First-principles data

1. calcium manganese oxide (Ca₄Mn₂O₇) (Cmce, orthorhombic), temperature: 1600: PET-OMat, by heating in classical dynamics T_s (first symmetry-changing transition of the MD-averaged structure, universal ML potential) 1150 K